Calculations on copper(I) phosphate [I-42m] with DFT-r2SCAN yield a resistivity × MFP, worst axis of 245 ×10⁻¹⁶ Ω m².
With DFT-r2SCAN, we obtain for Fe₂Pd₅Pt₄ [P2/m] a resistivity × MFP, worst axis of 18.6 ×10⁻¹⁶ Ω m² and a transport spin polarisation of 20 %.
With DFT-r2SCAN, we obtain for BaPd₂Zn [R-3m] a resistivity × MFP, worst axis of 31.2 ×10⁻¹⁶ Ω m².
Calculations on HfZr₂Rh₅ [Pbam] with DFT-r2SCAN yield a resistivity × MFP, worst axis of 29.5 ×10⁻¹⁶ Ω m².
With DFT-r2SCAN, we obtain for lanthanum diarsenide [I4₁/amd] a resistivity × MFP, worst axis of 213 ×10⁻¹⁶ Ω m².
Calculations on Hf₂Ru₃Al [P4/mmm] with DFT-r2SCAN yield a resistivity × MFP, worst axis of 14.4 ×10⁻¹⁶ Ω m².
With DFT-r2SCAN, we obtain for titanium(III) sulfide [P2₁/m] a resistivity × MFP, worst axis of 157 ×10⁻¹⁶ Ω m².
With DFT-r2SCAN, we obtain for Ca₂Pt₃Ga [R-3m] a resistivity × MFP, worst axis of 18.2 ×10⁻¹⁶ Ω m².
With DFT-r2SCAN, we obtain for MgZr₅Zn₄ [P4/mmm] a resistivity × MFP, worst axis of 56.4 ×10⁻¹⁶ Ω m².
With DFT-r2SCAN, we obtain for AgAuZn₆ [P-6m2] a resistivity × MFP, worst axis of 10.1 ×10⁻¹⁶ Ω m².
With r2SCAN+rVV10, we obtain for Zr₃BiTe [P2₁/m] a resistivity × MFP, worst axis of 30.3 ×10⁻¹⁶ Ω m².
With DFT-r2SCAN, we obtain for La3Ru2Ge7 [Cmmm] a resistivity × MFP, worst axis of 45.3 ×10⁻¹⁶ Ω m².
With DFT-r2SCAN, we obtain for AgGaAl₄ [P2₁/m] a resistivity × MFP, worst axis of 9.87 ×10⁻¹⁶ Ω m².
With DFT-r2SCAN, we obtain for Y₈Zn₂S [C2/m] a resistivity × MFP, worst axis of 189 ×10⁻¹⁶ Ω m².
With r2SCAN+rVV10, we obtain for Ti₂AsTe₆ [C2/m] a resistivity × MFP, worst axis of 93.9 ×10⁻¹⁶ Ω m².
Calculations on La₂Ta₃Si₄ [P2₁/c] with DFT-r2SCAN yield a resistivity × MFP, worst axis of 39.9 ×10⁻¹⁶ Ω m².
With DFT-r2SCAN, we obtain for Ti6CuZn [P4/mmm] a resistivity × MFP, worst axis of 20.0 ×10⁻¹⁶ Ω m².
With DFT-r2SCAN, we obtain for MoAuAl2 [P4/mmm] a resistivity × MFP, worst axis of 19.2 ×10⁻¹⁶ Ω m².
With DFT-r2SCAN, we obtain for MgNb₂C [P6₃/mmc] a resistivity × MFP, worst axis of 35.3 ×10⁻¹⁶ Ω m².
With DFT-r2SCAN, we obtain for MoGaGe [P3₂12] a resistivity × MFP, worst axis of 23.2 ×10⁻¹⁶ Ω m².
Calculations on BaAg₂Al₃ [P6/mmm] with DFT-r2SCAN yield a resistivity × MFP, worst axis of 16.5 ×10⁻¹⁶ Ω m².
With DFT-r2SCAN, we obtain for V₅Cr₅Ge₆ [Cm] a resistivity × MFP, worst axis of 46.7 ×10⁻¹⁶ Ω m² and a transport spin polarisation of 12 %.
With DFT-r2SCAN, we obtain for Ti₅NiZn₄ [P4/mmm] a resistivity × MFP, worst axis of 21.5 ×10⁻¹⁶ Ω m² and a transport spin polarisation of -4 %.
With DFT-r2SCAN, we obtain for TbPd₂Si [Pnma] a resistivity × MFP, worst axis of 50.7 ×10⁻¹⁶ Ω m².